Computed values

compound	space group	theory	result
La7LuCu6O21	R-3	r2SCAN+U	unit cell volume (hexagonal axes, 210 atoms) 2520 Å³
MgV2O2F8	C2/m	DFT (LDA)	conventional cell volume 340.7 Å³; number of atoms in the cell 26
Al3GaGe2O10	Pnn2	DFT-r2SCAN	conventional cell volume (32 atoms) 369.7 Å³; volume per atom 11.55 Å³
L12 TaRh3	-	DFT-HSE06	conventional cell volume 56.97 Å³; number of atoms in the cell 4
Bi2ScAlO6	I4/m	DFT-PBEsol	volume of the unit cell 234.6 Å³; number of atoms in the cell 20
OsO4	I-42m	PET-OMat-S+D3(BJ) (machine-learned potential)	cell volume V 165.1 Å³; number of atoms in the cell 10; volume per atom 16.51 Å³
CdSnMgO3	Pmm2	DFT-PBEsol	unit cell volume 204.3 Å³; number of formula units Z 2
ScZrP2	P4/mmm	PET-OMAD-S (machine-learned potential)	unit cell volume 71.62 Å³; number of formula units Z 1
NbVSn2O8	Immm	DFT-PBEsol	unit cell volume (24 atoms) 278.6 Å³
MoGe	P213	DFT-r2SCAN	unit cell volume (Z = 4) 122.8 Å³
BaP2	I41/amd	PET-MAD-S 1.6 (machine-learned potential)	unit cell volume (Z = 4) 305.2 Å³
L12 MnNi3	Pm-3m	DFT-PBE	cell volume 45.36 Å³; number of formula units Z 1